Calculated properties

| crystal | space group | functional | unit cell volume [Å³] | number of atoms in the cell |
|---|---|---|---|---|
| Li2ZnGe | F-43m | GGA-PBEsol | 224.2 | 16 |
| CoNiSi$_4$ | I4$_1$/amd | GGA-PBE | 313.4 | 24 |